orthorhombic GaAl3SbPAs2 (space group Amm2)
functional: PBEsol+D3
volume of the conventional unit cell: 373.6 Å³
number of formula units Z: 2

cubic Ga4Sb3P (space group P-43m)
functional: HSE06
cell volume V (8 atoms): 212.5 Å³

triclinic CuNiV2O6 (space group P1)
functional: r²SCAN+U
cell volume V: 98.60 Å³
number of formula units Z: 1

tetragonal Rb2TiCl4Br2 (space group I4/mmm)
functional: PBEsol
unit-cell volume: 514.1 Å³
number of atoms in the cell: 18

tetragonal BaCoRhGe2 (space group I-4m2)
functional: PBEsol
volume of the conventional unit cell (Z = 2): 196.9 Å³

Ir3Cu5 (space group Cmm2)
functional: PET-OMat-S (machine-learned potential)
cell volume V (16 atoms): 209.7 Å³
volume per atom: 13.11 Å³

tetragonal PdAuSn (space group I4mm)
functional: PBEsol
unit cell volume: 106.7 Å³
number of atoms in the cell: 6

monoclinic Ag2AlBTe2Se2 (space group C2)
functional: PET-OMAD-S (machine-learned potential)
unit-cell volume: 383.4 Å³
number of atoms in the cell: 16

trigonal In5GaAs4Sb2 (space group P3m1)
functional: PET-OMAD-S (machine-learned potential)
cell volume (Z = 1): 352.7 Å³

hexagonal Sr2Rh12Sn7 (space group P-6)
functional: r2SCAN
conventional cell volume (21 atoms): 389.8 Å³
volume per atom: 18.56 Å³

monoclinic Cr2Mo5 (space group C2/m)
functional: PBEsol
conventional cell volume: 199.0 Å³
number of atoms in the cell: 14

rhombohedral ScNbN2 (space group R-3m)
functional: PBEsol
unit cell volume (hexagonal axes): 127.9 Å³
number of atoms in the cell: 12
volume per atom: 10.66 Å³

HfZrAlN3 (space group I4mm)
functional: PBEsol
cell volume V: 128.9 Å³
number of formula units Z: 2

hexagonal CaY3 (space group P6_3/mmc)
functional: PBEsol
unit cell volume: 260.9 Å³
number of atoms in the cell: 8
volume per atom: 32.61 Å³

monoclinic CsBiFe2O5 (space group P2/c)
functional: PBE+U
unit-cell volume (Z = 2): 293.0 Å³

monoclinic PtTlF6 (space group C2/m)
functional: optB88-vdW
unit cell volume: 224.8 Å³
number of formula units Z: 2
volume per atom: 14.05 Å³